Computed values

When Al₂Ag₇Ca₃ [R3̄m] is calculated with r2SCAN, the convex hull distance ΔE_hull is 28 meV atom⁻¹, the cohesive energy (E_coh) is 3.04 eV/atom, the density of states at the Fermi level is 0.40 per eV per atom, the unrenormalised electronic heat capacity coefficient is 11.3 mJ/(mol K²) and the theoretical density is 6.19 g/cm^3.
When Nb₂Ta₄Si₃C₃ [C2/c] is calculated with r2SCAN, the convex hull distance ΔE_hull is 83 meV atom⁻¹, the cohesive energy (E_coh) is 7.38 eV/atom, the density of states at the Fermi level is 0.31 per eV per atom, the unrenormalised electronic heat capacity coefficient is 8.6 mJ/(mol K²), the theoretical density is 10.34 g/cm^3 and the E_form (SOC) is -0.585 eV/atom.
When YCoGeH [P4/nmm] is calculated with r2SCAN, the convex hull distance ΔE_hull is 0.0 meV atom⁻¹, the cohesive energy (E_coh) is 4.44 eV/atom, the density of states at the Fermi level is 0.34 per eV per atom, the unrenormalised electronic heat capacity coefficient is 3.24 mJ/(mol K²) and the theoretical density is 6.57 g/cm^3.
We ran r2SCAN on Fe₃Mn [P6₃/mmc] and found that its convex hull distance ΔE_hull is 127 meV atom⁻¹, its cohesive energy (E_coh) is 4.18 eV/atom, its density of states at the Fermi level is 0.71 per eV per atom, its unrenormalised electronic heat capacity coefficient is 6.72 mJ/(mol K²) and its theoretical density is 7.72 g/cm^3.
We ran a learned potential, harmonic, on a structure that the potential relaxed and DFT didn't on ReW₅VTa [R3m] and found that its upper edge divided by lower edge of the lowest-frequency gap in the phonon spectrum computed with a machine-learning force field (1 without a gap) is 1.21, its ZPE (MLIP) is 32.6 meV atom⁻¹ and its MLIP vibrational entropy S_vib at 298 K is 248.8 J/(mol K).
We ran r2SCAN on RhSi₄ [P3₁21] and found that its convex hull distance ΔE_hull is 119 meV atom⁻¹, its cohesive energy (E_coh) is 5.05 eV/atom, its density of states at the Fermi level is 0.30 per eV per atom, its unrenormalised electronic heat capacity coefficient is 3.55 mJ/(mol K²) and its theoretical density is 4.70 g/cm^3.
When Sc2Ir5GeB2 [P4/mbm] is calculated with r2SCAN, the convex hull distance ΔE_hull is 0.0 meV atom⁻¹, the cohesive energy (E_coh) is 6.84 eV/atom, the density of states at the Fermi level is 0.24 per eV per atom, the unrenormalised electronic heat capacity coefficient is 5.7 mJ/(mol K²), the theoretical density is 14.2 g/cm^3 and the E_form (SOC) is -0.820 eV/atom.
When Sn₄CuCo₂ [R3̄m] is calculated with PBEsol+DMFT, the Sommerfeld coefficient γ is 11.214 mJ/(mol K²).
We ran PET-OMAD-S (machine-learned potential) on MgPbSSe [R3m] and found that its lowest optical-branch frequency at the BZ center (negative for an imaginary mode) is 72.27 cm-1, its linear CTE α_avg (300 K) is 18.50 10⁻⁶/K, its linear thermal expansion coefficient perpendicular to the c axis at 300 K is 27.78 10⁻⁶/K, its linear thermal expansion coefficient parallel to the c axis at 300 K is -0.061 10⁻⁶/K, its mode-averaged Grüneisen parameter at T = 300 K is 1.869 and its isobaric heat capacity at 300 K is 98.48 J/(mol K).
We ran PET-OMAD-S (machine-learned potential) on NbAl [P63/mmc] and found that its lowest optical-branch frequency at the BZ center (negative for an imaginary mode) is 101.0 cm-1, its linear CTE α_avg (300 K) is 9.230 10⁻⁶/K, its linear thermal expansion coefficient perpendicular to the c axis at 300 K is 9.026 10⁻⁶/K, its linear thermal expansion coefficient parallel to the c axis at 300 K is 9.639 10⁻⁶/K, its mode-averaged Grüneisen parameter at T = 300 K is 1.686 and its isobaric heat capacity at 300 K is 46.36 J/(mol K).
When NbSr₃Ba₃O₈ [R3̄m] is calculated with r2SCAN, the constant-volume heat capacity at 50 K is 92 J/(mol K), the constant-volume heat capacity at 100 K is 190 J/(mol K), the constant-volume heat capacity at 200 K is 292 J/(mol K), the constant-volume heat capacity at 298 K is 332 J/(mol K), the constant-volume heat capacity at 600 K is 362 J/(mol K) and the constant-volume heat capacity at 1000 K is 369 J/(mol K).
When Al₂O₃–MgO–ZrO₂ glass (42.9 mol% Al₂O₃, 48.6 mol% MgO, 8.6 mol% ZrO₂) is calculated with r2SCAN+rVV10 (remark: a learned potential made the glass), the vibrational entropy S_vib at 300 K is 1.73 k_B per atom and the zero-point energy is 84.5 meV atom⁻¹.